Simulation summary

Mg2Cu3Al [P63/mmc]
functional: r²SCAN
unscreened free-carrier plasma energy ħω_p: 5.53 eV
unscreened plasma energy (minimum over polarisation directions): 5.04 eV
energy of the lowest plasmon mode: 13.13 eV
localised surface plasmon Q factor (−ε1/ε2) for 633 nm light: 0.27
opaque-surface solar absorptance α_sol: 28 %
luminous transmittance T_lum for a 10 nm thin film: 17 %

monoclinic Mn2BaO4 [#11], T = 300 K
functional: r²SCAN+U
cubic-to-harmonic force ratio in percent at classical thermal displacements: 16
four-phonon percentage of the total scattering rate of heat-carrying phonons: 10
percentage of lattice thermal conductivity from wave-like tunnelling: 8

KLaS2 [R-3m], P on S's site
functional: r²SCAN+rVV10 with HSE06 band edges
(−1/0) acceptor level above the valence band: 1.75 eV
(−1/0) acceptor level below the conduction band: 1.74 eV

monoclinic Sn2In5Mg4 [#10]
functional: r²SCAN
average partial charge on magnesium by Bader partitioning: 1.48 e
average partial charge on indium by Bader partitioning: -0.67 e
average partial charge on tin by Bader partitioning: -1.27 e

monoclinic MgTiVP3O12 [#9]
functional: r²SCAN+U shifted to the HSE06 gap
long-wavelength refractive index: 1.78
electronic contribution to the dielectric constant: 3.18
optical constant n at 589 nm: 1.84
birefringence Δn at long wavelengths: 0.051
Δn(589 nm): 0.086
lowest photon energy with direct absorption coefficient α_dir ≥ 1 μm⁻¹: 2.71 eV

orthorhombic ordered YIn2.5Ga0.5 [#55]
functional: r²SCAN
shear modulus: 29.8 GPa
Young's modulus E: 77.1 GPa
negative ratio of transverse to axial strain: 0.29
density: 7.18 g/cm3
bulk modulus of elasticity: 62.1 GPa
universal elastic anisotropy (AU): 0.02

monoclinic C4H10N2S4 [#14], at 2 gigapascals
functional: rVV10
frequency of the lowest Γ-point optical mode (negative values denote imaginary frequencies): 43.19 cm⁻¹

monoclinic ZrCu2TeSe2 [#12]
functional: r²SCAN+SOC
spin splitting of the valence band: 0.00 meV
valence-band linear Rashba/Dresselhaus spin-splitting coefficient: 0.00 eV Å
magnitude of the conduction-band spin splitting: 0.00 meV
conduction band spin splitting parameter αc: 0.00 eV Å

monoclinic Al2Au3Pd4 [#12]
functional: r²SCAN
reflectance (λ = 450 nm): 49 %
reflectance (λ = 550 nm): 58 %
reflectance (λ = 633 nm): 62 %
reflectance (λ = 650 nm): 63 %

AcNiSbH [P3m1], 121Sb Mössbauer spectrum
functional: r²SCAN
Sb IS vs. InSb: 1.82 mm/s
eQV_zz(Sb): 0.62 mm/s
EFG Vzz (Sb): -1.41 ×10²¹ V/m²
Sb-site field-gradient asymmetry parameter: 0.00

tetragonal ZnNaKTe2 [#119]
functional: LDA
B0: 25 GPa

Hf2IrPt [Cmcm]
functional: r²SCAN
interband contribution to ε2 at 0.5 eV: 41
interband contribution to ε2 at 0.75 eV: 30
interband contribution to ε2 at 1 eV: 32
interband contribution to ε2 at 1.25 eV: 30
interband contribution to ε2 at 1.5 eV: 24
interband contribution to ε2 at 2 eV: 20

monoclinic SnMgCa [#11]
functional: r²SCAN
effective mass of holes in the b direction: 0.24 m0
hole eff. mass (29° from a): 0.46 m0
m*h (∥ [101]): 0.58 m0

non-crystalline 95Ta2O5–5Al2O3 (mol%)
functional: r²SCAN+rVV10
remark: a learned potential made the glass
vibrational specific heat (harmonic, T = 100 K): 0.129 J/(g K)
vibrational specific heat (harmonic, T = 150 K): 0.189 J/(g K)
vibrational specific heat (harmonic, T = 200 K): 0.235 J/(g K)
vibrational specific heat (harmonic, T = 250 K): 0.271 J/(g K)
vibrational specific heat (harmonic, T = 300 K): 0.298 J/(g K)
vibrational specific heat (harmonic, T = 400 K): 0.333 J/(g K)

trigonal Al2TiSr3O9 [#164], (0001) biaxial strain, ε∥ = +1%, ε⊥ = 0
functional: GGA-PBEsol
average DOS within approximately ±0.4 eV of the Fermi level: 0.568 states/eV per atom
strain energy: 2.778 meV/atom
average in-plane stress (tensile positive): 3.849 GPa

HfTi2N2 [Immm]
functional: HSE
computed band gap: 0.00 eV